DFT results

1. crystalline TaW gate electrode on HfSiO4: r2SCAN with HSE06 band edges (remark: a learned potential made the glass; doubtful) Schottky barrier height for holes 4.201 eV
2. C15H14CoN2O4 [P-1, no. 2]: r2SCAN+rVV10 in-plane electron effective mass 2.4 m0, DOS effective mass m_d* of the conduction band 5.1 m0, N_c at 300 K 2.9e+20 cm^-3, splitting between the lowest CB and the next like-spin CB 0.01 eV, effective hole mass for density of states calculations 22 m0, effective density of states in the valence band at 300 K 2.6e+21 cm^-3